{"formula": "Ag1 Ca1 Cu1 Sb2 Sr3", "sg": "Pmm2, #25", "case": "1/1 SL", "xc": "DFT-r2SCAN", "ΔEf [eV atom⁻¹]": -0.71}
{"formula": "Be3 O4 Sr1", "sg": "P-62c, #190", "case": "point defect Li_{Sr}, at the allowed chemical potentials that minimize its formation energy", "xc": "r²SCAN with HSE06 band edges", "remark": "further charges may be stable", "formation energy with the Fermi level at midgap [eV]": 0.96}
{"formula": "Y3Ge4(001)/cubic germanium telluride (100) interface", "xc": "r²SCAN+rVV10 with HSE06 band edges", "remark": "this method failed a lab check: a barrier's change between two metals on one substrate", "Schottky barrier height for electrons [eV]": 0.26, "Schottky barrier height for holes [eV]": 0.02}
{"formula": "Be1 Li1 P1", "sg": "P4/nmm, #129", "case": "at a temperature of 600 K", "xc": "DFT-r2SCAN", "ω at 50% κph accumulation (100 nm grains) [cm⁻¹]": 152, "ω at 90% κph accumulation (100 nm grains) [cm⁻¹]": 312}
{"formula": "Ir1 Sn1 Ta6", "sg": "Pm-3, #200", "xc": "DFT-r2SCAN", "Fermi-level DOS projected onto Ta 5d orbitals (per eV per Ta atom)": 0.90, "Fermi-level DOS projected onto Ir 5d orbitals (per eV per Ir atom)": 0.37, "Fermi-level DOS projected onto Sn 5s orbitals (per eV per Sn atom)": 0.043, "Fermi-level DOS projected onto Sn 5p orbitals (per eV per Sn atom)": 0.18}
{"formula": "SrCo2H6", "sg": "Pmma", "xc": "the RPA on the volume (on r²SCAN's orbitals)", "RPA atomic volume [Å³ per atom]": 8.73}
{"formula": "B1 Ga1 P2", "sg": "P-4m2, #115", "xc": "PBEsol on HSE06 bands + SOC", "remark": "doubtful", "ab-plane electron mobility μe at T = 300 K [cm²/(V s)]": 986.7, "electron mobility along the stress direction at 300 K [cm²/(V s)]": 986.7, "c-axis hole mobility at 300 K [cm²/(V s)]": 808.3, "average hole mobility perpendicular to the stress at 300 K [cm²/(V s)]": 745.6}
{"formula": "Bi1 Fe1 O4", "sg": "I41md, #109", "xc": "r²SCAN+U", "bulk modulus B0 [GPa]": 169}
{"formula": "Co1 Mn1 Rb1 Se3", "sg": "P21/m, #11", "xc": "DFT-r2SCAN", "unsigned quadrupole coupling constant (QCC) of Co [MHz]": 36.0, "position of the highest-frequency peak in the cobalt NQR spectrum [MHz]": 7.21, "zz component of the Mn electric-field-gradient tensor in its principal axis system [×10²¹ V/m²]": -0.74, "ηQ(Mn)": 0.84, "unsigned quadrupole coupling constant (QCC) of Mn [MHz]": 5.92, "position of the highest-frequency peak in the manganese NQR spectrum [MHz]": 1.61}
{"formula": "osmium(0001)/zirconia(210) (polar orthorhombic hafnia structure) stack", "xc": "r²SCAN+rVV10", "remark": "this method failed a lab check: a work of adhesion's change between two substrates", "separation work [J/m^2]": 1.53, "work of adhesion (limited to the metal's work of cohesion) [J/m^2]": 1.53, "wetting angle [degrees]": 125}
{"formula": "Li2NpSnSe4", "sg": "P2/m", "xc": "DFT-r2SCAN", "absolute local spin moment on Np including SOC [Bohr magnetons]": 2.96}
{"formula": "Fe2 La1 O6 Sr1", "sg": "P21/m, #11", "xc": "r²SCAN+U", "density of states at the Fermi level [per eV per atom]": 0.13}
{"formula": "strontium metatantalate", "sg": "C2/m, #12", "xc": "DFT-r2SCAN", "square root of the per-axis mean-square displacement (MSD) of Sr at 298 K [Å]": 0.093, "square root of the per-axis mean-square displacement (MSD) of Ta at 298 K [Å]": 0.064, "square root of the per-axis mean-square displacement (MSD) of O at 298 K [Å]": 0.091}
{"formula": "CaY2Au2CuIn3", "sg": "Cm", "case": "Pt substituting for Au, 1 in 6", "xc": "DFT-HSE06", "DOS near EF (about ±0.4 eV) [states/eV per atom]": 0.409}
{"formula": "N2 Nd4 Se3", "sg": "C2/c, #15", "xc": "DFT-r2SCAN", "wavenumber ν̃ of the most intense IR line [cm⁻¹]": 397, "integrated molar absorption coefficient of the strongest IR band [km/mol]": 2187, "combined IR intensity of all vibrational modes [km/mol]": 8551, "maximum polar-mode LO frequency ωLO [cm⁻¹]": 561}
{"formula": "Mo2 Np1 O6", "sg": "P42/mnm, #136", "xc": "r²SCAN+U", "avg. Bader charge (Np) [e]": 2.65, "avg. Bader charge (Mo) [e]": 2.25, "avg. Bader charge (O) [e]": -1.19}